Simulation summary

According to r2SCAN meta-GGA, TiNiCuZn (F-43m, No. 216) has an ε_2 at 3 eV excluding the intraband (Drude) term of 14 and an ε_2 at 5 eV excluding the intraband (Drude) term of 6.2.

According to r2SCAN meta-GGA, VIrGa (I4mm, No. 107) has a ΔE_f of -0.5 eV per atom.

According to r2SCAN meta-GGA, Ti6Ge2N9 (R-3m, No. 166) has a magnetization M of 0.0 μB per atom.

According to r2SCAN meta-GGA, K2Li2PuO4 (C2/m, No. 12) has a separation of the two highest valence bands in the VBM spin channel of 0.04 eV.

At the r²SCAN+rVV10 level, KNbPSe5 (C2/m, No. 12) shows a P–Se nearest-neighbor distance of 2.16 Å, a Nb–Se nearest-neighbor distance of 2.47 Å and a K–Se nearest-neighbor distance of 3.31 Å.

At the HSE06 hybrid DFT level, the (110) face of Y3ScO6 (Cmc2_1, No. 36) (top layer O, then YO, from the bulk band edges) shows an E_vac − E_CBM of 0.7 eV.

According to rMS-RPBEl, K3NbO2SeS (Cm, No. 8) has a ΔE_f of -1.7 eV per atom.

According to DFT (PBEsol), Ir3CuAl4 (P4/mmm, No. 123) (fixed Co3CuAl4 cell) has a lowest zone-center optical phonon frequency (negative if imaginary) of 93.60 cm^-1.

At the HSE06 hybrid DFT level, FeGeSbO6 (P4_2nm, No. 102) shows an ε_inf of 4.40, a real part of the refractive index of 2.10, an optical anisotropy Δn of 0.123, a sub-bandgap reflectance of 0.126 and an electronic polarizability volume of 11.9 Å³ per formula unit.

According to r2SCAN meta-GGA, Ca2Au5Ga4 (Fmmm, No. 69) has a calculated bandgap of 0.0 eV.

According to r2SCAN meta-GGA, Sn2O(CN2) (Pccn, No. 56) has an elastic tensor component C11 of 26.9 GPa, an elastic tensor component C12 of 19.7 GPa, an elastic tensor component C13 of 6.7 GPa, an elastic tensor component C22 of 77.6 GPa, an elastic tensor component C23 of 12.9 GPa and an elastic tensor component C33 of 82.8 GPa.

According to r²SCAN+U, barysilite (Pb8MnSi6O21) (temperature: 300 K) has a single-grain lattice thermal conductivity κ_l (a axis, 100 nm grain) of 0.58 W m⁻¹ K⁻¹, an intragranular κ_lat along the b axis (grain size 100 nm) of 0.58 W m⁻¹ K⁻¹ and a lattice thermal conductivity along the c axis within a single 100 nm grain of 0.90 W m⁻¹ K⁻¹.

At the r2SCAN meta-GGA level, Gd2MgGe2 (P4/mbm) shows a shear modulus of 57.8 GPa, a Young's modulus of 138 GPa, a Poisson's ratio ν of 0.19, a mass density of 7.01 g cm⁻³, a bulk modulus −V(∂P/∂V) of 74.6 GPa and a universal anisotropy index A^U of 0.46.

According to r²SCAN+rVV10, YAgSnTe3 (Cmcm, No. 63) has a m_h* along a of 0.24 mₑ, a b-axis hole mass m_h,b of 0.57 mₑ and an effective hole mass along the crystallographic c axis of 0.99 mₑ.

At the r2SCAN meta-GGA level, Na2TiGeO5 (P4/nmm) shows a ratio of bulk modulus to shear modulus of 1.94, a longitudinal sound velocity of 6.62 km/s, a shear sound velocity of 3.66 km/s, a mean sound speed of 4.08 km/s, a T_Debye of 522 K and a κ_ph,min of 1.4 W m⁻¹ K⁻¹.

According to r2SCAN meta-GGA, Zr3FeAu (Fmmm) has a ρλ product along the least favorable axis of 35.3 ×10⁻¹⁶ Ω m².

At the r²SCAN+U level, Cs3Fe2F9 (P6_3/mmc, No. 194) shows a vibrational Helmholtz energy A_vib at 50 K of 40 meV/atom, a vibrational Helmholtz energy A_vib at 100 K of 36 meV/atom, a vibrational Helmholtz energy A_vib at 200 K of 16 meV/atom, a vibrational Helmholtz energy A_vib at 298 K of -12 meV/atom, a vibrational Helmholtz energy A_vib at 600 K of -142 meV/atom and a vibrational Helmholtz energy A_vib at 1000 K of -371 meV/atom.

According to r2SCAN meta-GGA, K2(SH)(SeH) (Pm, No. 6) has a hole effective mass along a direction 23° from [10−1] of 1.8 mₑ, a b-axis hole mass m_h,b of 1.9 mₑ and a [101] hole mass of 2.0 mₑ.

At the r2SCAN meta-GGA level, La3Ga5SiO14 (P3) shows a shear modulus of 45.6 GPa, a Young's modulus of 118 GPa, a Poisson's ratio ν of 0.29, a mass density of 5.73 g cm⁻³, a bulk modulus −V(∂P/∂V) of 93.9 GPa and a universal anisotropy index A^U of 0.73. Experimentally, La3Ga5SiO14 (langasite, P321) has a density of 5743 kg/m³ (single crystal).

At the r²SCAN+rVV10 level, Ca6Br5Cl7 (Amm2) shows a ΔE(VB1–VB2) of 0.02 eV.

At the r²SCAN+rVV10 level, BaPbSe2 (Pmm2, No. 25) shows an E_hull of 25 meV/atom, a cohesive energy (E_coh) of 4.19 eV per atom, a mass density of 6.33 g cm⁻³ and a ΔH_f (incl. SOC) of -1.458 eV per atom.

According to r2SCAN meta-GGA, a (110)-oriented slab of MgYAuCu (approximately 7 Å thick, with Pd on the outermost Au sites) (remark: doubtful) has a density of states within about 0.2 eV of the Fermi energy of 0.649 states/eV per atom.

At the HSE06 hybrid DFT level, Rb2CaCdSb2 (Ibam, No. 72) shows a calculated E_g^dir of 1.78 eV, a calculated band-gap energy (incl. SOC) of 1.59 eV and a calculated minimum direct band gap with spin-orbit coupling of 1.63 eV.

At the r2SCAN meta-GGA level, Sc5MgIn2 (Amm2, No. 38) shows a ΔE_f of -0.3 eV per atom.

At the HSE06+SOC level, holes in Ag3O (P-31m, No. 162) shows a Seebeck coefficient (1e+18 cm⁻³ doping, 600 K) of -95 μV K⁻¹, a Seebeck coefficient (1e+19 cm⁻³ doping, 600 K) of -86 μV K⁻¹, a Seebeck coefficient (1e+20 cm⁻³ doping, 600 K) of 27 μV K⁻¹ and a Seebeck coefficient (1e+21 cm⁻³ doping, 600 K) of 94 μV K⁻¹.

According to r2SCAN meta-GGA, amorphous Hf67Zr20Si13 oxide (remark: a learned potential made the glass) has an ε_s of 17.079.

At the MACE-MPA-0 (machine-learned potential) level, Zn5S2Se2Te (R3m) (+1.5% biaxial strain in the (10-10) plane) shows a lowest zone-center optical phonon frequency (negative if imaginary) of 32.94 cm^-1.

At the HSE06 hybrid DFT level, SrPbCdO4 (P2/m) shows a calculated E_g^dir of 2.29 eV, a calculated band-gap energy (incl. SOC) of 2.08 eV and a calculated minimum direct band gap with spin-orbit coupling of 2.29 eV.

At the HISS level, rhombohedral Zn2GeO4 (r²SCAN-relaxed geometry) shows a calculated bandgap of 5.1 eV. When it is measured, the band gap is 4.6 eV (willemite).

At the r²SCAN+rVV10 shifted to the HSE06 gap level, Li2SrCeCl8 (P2/m, No. 10) shows a n(589 nm) at 42° from the a axis of 1.82, a refractive index along the b axis at 589 nm of 1.86 and a refractive index at 589 nm at 38° to the c axis of 1.93.

At the r2SCAN meta-GGA level, Li2W2O7 (P-1, No. 2) (temperature: 300 K) shows a lattice thermal conductivity κ_L of 4.4 W m⁻¹ K⁻¹, a lattice thermal conductivity κ_pure of isotopically pure material of 4.4 W m⁻¹ K⁻¹, a phonon thermal conductivity κ_ph in grains of size 100 nm of 2.8 W m⁻¹ K⁻¹, a phonon thermal diffusivity D_ph of 1.8 mm²/s, a volumetric heat capacity at constant volume of 2.42 MJ/(m³ K) and an anharmonic linewidth/frequency (heat-capacity-weighted, %) of 2.5.

At the r²SCAN+U level, Tl2PuBr6 (P2_1/c, No. 14) shows an E_hull of 7 meV/atom and a mass density of 5.75 g cm⁻³.